Simulation summary

When Pb3B3O10N [Pnma] is calculated with r²SCAN shifted to the HSE06 gap, the static refractive index n(0) is 1.88, the optical permittivity ε_opt is 3.55, the index of refraction n for 589 nm light is 1.92, the optical birefringence (λ → ∞) is 0.132, the Δn at 589 nm is 0.145 and the Abbe value is 31.

We ran r²SCAN+rVV10 shifted to the HSE06 gap on Sr2TeI2 [P-3m1] and found that its static refractive index n(0) is 2.04, its optical permittivity ε_opt is 4.15, its index of refraction n for 589 nm light is 2.12, its optical birefringence (λ → ∞) is 0.019, its Δn at 589 nm is 0.027 and its Abbe value is 16.